Q: What does PBEsol+DMFT at 600 K with a fixed double counting, paramagnetic give for Fe9Ir7 (space group Pm-3m) (double counting: fixed, kelvin: 600)?
A: The charge gap of the paramagnetic DMFT solution is 0.0 eV, the maximum persistent local moment μ_loc (one Cartesian component, paramagnetic DMFT) is 2.6 μB and the largest DMFT instantaneous on-site magnetic moment (z component) is 2.79 μB.

Q: What does PBEsol+DMFT at 600 K with a fixed double counting, paramagnetic give for Mn2FeZnC (space group P4/mmm) (double counting: fixed, kelvin: 600)?
A: The charge gap of the paramagnetic DMFT solution is 0.0 eV, the maximum persistent local moment μ_loc (one Cartesian component, paramagnetic DMFT) is 2.7 μB and the largest DMFT instantaneous on-site magnetic moment (z component) is 3.09 μB.

Q: What does PBEsol+DMFT at 600 K with a fixed double counting, paramagnetic give for KCo4Se4 (space group Cmmm) (double counting: fixed, kelvin: 600)?
A: The charge gap of the paramagnetic DMFT solution is 0.0 eV, the mass enhancement m*/m from DFT+DMFT is 2.4, the Sommerfeld constant per formula unit calculated within DMFT is 109.8 mJ/(mol K²), the maximum persistent local moment μ_loc (one Cartesian component, paramagnetic DMFT) is 1.1 μB and the largest DMFT instantaneous on-site magnetic moment (z component) is 1.76 μB.

Task: estimate the PBEsol+DMFT at 600 K, paramagnetic result for HeCoF3 (space group I4/mcm) (double counting: following, kelvin: 600).
Answer: charge gap of the paramagnetic DMFT solution 4.4 eV, maximum persistent local moment μ_loc (one Cartesian component, paramagnetic DMFT) 3.8 μB and largest DMFT instantaneous on-site magnetic moment (z component) 3.82 μB

Task: estimate the PBEsol+DMFT at 600 K, paramagnetic result for SrMn2O4 (space group Ama2) (double counting: following, kelvin: 600).
Answer: charge gap of the paramagnetic DMFT solution 1.8 eV, maximum persistent local moment μ_loc (one Cartesian component, paramagnetic DMFT) 3.9 μB and largest DMFT instantaneous on-site magnetic moment (z component) 3.99 μB

Task: estimate the PBEsol+DMFT at 600 K with a fixed double counting, paramagnetic result for CoNiGe (space group P63/mmc) (double counting: fixed, kelvin: 600).
Answer: charge gap of the paramagnetic DMFT solution 0.0 eV, mass enhancement m*/m from DFT+DMFT 1.8, Sommerfeld constant per formula unit calculated within DMFT 12.6 mJ/(mol K²), maximum persistent local moment μ_loc (one Cartesian component, paramagnetic DMFT) 0.5 μB and largest DMFT instantaneous on-site magnetic moment (z component) 1.48 μB

Q: What does PBEsol+DMFT at 600 K with a fixed double counting, paramagnetic give for YNi3 (space group R-3m) (double counting: fixed, kelvin: 600)?
A: The charge gap of the paramagnetic DMFT solution is 0.0 eV, the mass enhancement m*/m from DFT+DMFT is 1.6, the Sommerfeld constant per formula unit calculated within DMFT is 18.2 mJ/(mol K²), the maximum persistent local moment μ_loc (one Cartesian component, paramagnetic DMFT) is 0.1 μB and the largest DMFT instantaneous on-site magnetic moment (z component) is 1.02 μB.

Q: What does PBEsol+DMFT at 600 K, paramagnetic give for BaMn2O3 (space group Immm) (double counting: following, kelvin: 600)?
A: The charge gap of the paramagnetic DMFT solution is 2.7 eV, the maximum persistent local moment μ_loc (one Cartesian component, paramagnetic DMFT) is 4.8 μB and the largest DMFT instantaneous on-site magnetic moment (z component) is 4.82 μB.

Experiment gives MnO2 (β, P42/mnm) a band gap of 0.26 eV.
Q: What does PBEsol+DMFT at 600 K with no U on the anions, paramagnetic give for pyrolusite (MnO2) (double counting: following, kelvin: 600)?
A: The charge gap of the paramagnetic DMFT solution is 0.8 eV, the maximum persistent local moment μ_loc (one Cartesian component, paramagnetic DMFT) is 2.8 μB and the largest DMFT instantaneous on-site magnetic moment (z component) is 3.03 μB.

Q: What does PBEsol+DMFT at 600 K, paramagnetic give for CsVF3 (space group P63/mmc) (double counting: following, kelvin: 600)?
A: The charge gap of the paramagnetic DMFT solution is 3.9 eV, the maximum persistent local moment μ_loc (one Cartesian component, paramagnetic DMFT) is 2.9 μB and the largest DMFT instantaneous on-site magnetic moment (z component) is 2.98 μB.

Task: estimate the PBEsol+DMFT at 600 K, paramagnetic result for NaMnF4 (space group P21/c) (double counting: following, kelvin: 600).
Answer: charge gap of the paramagnetic DMFT solution 3.4 eV, maximum persistent local moment μ_loc (one Cartesian component, paramagnetic DMFT) 3.9 μB and largest DMFT instantaneous on-site magnetic moment (z component) 3.98 μB

Q: What does PBEsol+DMFT at 600 K with a fixed double counting, paramagnetic give for Mn2NiAuSb2 (space group P-4m2) (double counting: fixed, kelvin: 600)?
A: The charge gap of the paramagnetic DMFT solution is 0.0 eV, the maximum persistent local moment μ_loc (one Cartesian component, paramagnetic DMFT) is 3.9 μB and the largest DMFT instantaneous on-site magnetic moment (z component) is 4.01 μB.

Task: estimate the PBEsol+DMFT at 600 K with a fixed double counting, paramagnetic result for Ni9Bi (space group P4/mmm) (double counting: fixed, kelvin: 600).
Answer: charge gap of the paramagnetic DMFT solution 0.0 eV, mass enhancement m*/m from DFT+DMFT 2.0, Sommerfeld constant per formula unit calculated within DMFT 142.3 mJ/(mol K²), maximum persistent local moment μ_loc (one Cartesian component, paramagnetic DMFT) 0.3 μB and largest DMFT instantaneous on-site magnetic moment (z component) 1.04 μB

Q: What does PBEsol+DMFT at 600 K with a fixed double counting, paramagnetic give for Mn2ZnPo4 (space group Fd-3m) (double counting: fixed, kelvin: 600)?
A: The charge gap of the paramagnetic DMFT solution is 0.0 eV, the maximum persistent local moment μ_loc (one Cartesian component, paramagnetic DMFT) is 3.9 μB and the largest DMFT instantaneous on-site magnetic moment (z component) is 3.98 μB.

Q: What does PBEsol+DMFT at 600 K with J = 0.3 eV, paramagnetic give for FeNbI6 (space group P-31m) (j: 0.3, double counting: following, kelvin: 600)?
A: The charge gap of the paramagnetic DMFT solution is 0.4 eV, the maximum persistent local moment μ_loc (one Cartesian component, paramagnetic DMFT) is 2.7 μB and the largest DMFT instantaneous on-site magnetic moment (z component) is 2.76 μB.

Q: What does PBEsol+DMFT at 600 K with a fixed double counting, paramagnetic give for VNi4As2 (space group P42/mnm) (double counting: fixed, kelvin: 600)?
A: The charge gap of the paramagnetic DMFT solution is 0.0 eV, the mass enhancement m*/m from DFT+DMFT is 2.5, the Sommerfeld constant per formula unit calculated within DMFT is 37.4 mJ/(mol K²), the maximum persistent local moment μ_loc (one Cartesian component, paramagnetic DMFT) is 2.0 μB and the largest DMFT instantaneous on-site magnetic moment (z component) is 2.66 μB.